{"formula": "4H-silicon carbide", "case": "Sc_Si-V_C complex", "xc": "r²SCAN", "minimum computed energy of the pair at 3.61 Å relative to the pair at its shortest separation (total charge -1) [eV]": 2.38}
{"formula": "alpha-gallium nitride", "case": "C_N-Ge_Ga complex", "xc": "r²SCAN", "minimum computed energy of the pair at 3.23 Å relative to the pair at its shortest separation (total charge 0) [eV]": 0.57, "minimum computed energy of the pair at 3.73 Å relative to the pair at its shortest separation (total charge 0) [eV]": 0.58, "minimum computed energy of the pair at 3.74 Å relative to the pair at its shortest separation (total charge 0) [eV]": 0.58, "minimum computed energy of the pair at 4.54 Å relative to the pair at its shortest separation (total charge 0) [eV]": 0.60}
{"formula": "ZrSiO4", "sg": "I41/amd", "case": "Al on Si's site next to La on Zr's site", "xc": "r²SCAN", "minimum computed energy of the pair at 4.68 Å relative to the pair at its shortest separation (total charge -2) [eV]": -0.27}